Computed values

According to r2SCAN+rVV10, tetragonal Bi2PdBa7O2 (No. 139) has a total spin moment (SOC included) of 0.52 μB per formula unit.
According to r2SCAN+U, Mn13Al4Sb2Si2O28 (C2/m) has a total spin moment (SOC included) of 5.00 μB per formula unit.
According to r2SCAN, trigonal SnSc3CN (No. 164) has a total spin moment (SOC included) of 0.14 μB per formula unit.
At the r2SCAN+U level, triclinic Mn8PoO16 (No. 2) shows a total spin moment (SOC included) of 26.04 μB per formula unit.
According to r2SCAN, monoclinic Pt5Ru2La12 (No. 12) has a total spin moment (SOC included) of 0.71 μB per formula unit.